compound	symmetry	functional	Mn-site V$_{zz}$ [×10²¹ V/m²]	asymmetry parameter η of the Mn EFG tensor	abs(C$_Q$) for Mn [MHz]	highest ν$_{NQR}$(Mn) [MHz]
Mg3MnO4	Pmmm	r2SCAN+U	-1.69	0.86	13.5	3.64